Hf2TiNb4C5 (space group C2/m, No. 12) by r2SCAN meta-GGA -> volume of the unit cell (24 atoms) 314.4 Å³
C7H6ClNS (space group P2_1/c, No. 14) by r2SCAN+rVV10 -> cell volume (Z = 4) 743.7 Å³